SevenNet-0 (machine-learned potential) run on Al₂Hf₆C (Fm-3m, cubic) finished: B_0 = 112 GPa